Calculated properties

r²SCAN shifted to the HSE06 gap with spin–orbit coupling run on RbK2PbCl5 (Immm) finished: E_onset (direct absorption, α = 1/μm) = 3.33 eV, computed onset–gap separation (E_onset − E_gap) = 0.08 eV, E_onset (direct absorption, α = 10/μm) = 3.33 eV, linear absorption coefficient (direct transitions, 589 nm) = 0.00 per μm, ideal PCE at 0.5 μm absorber thickness (direct transitions only) = 2.1 %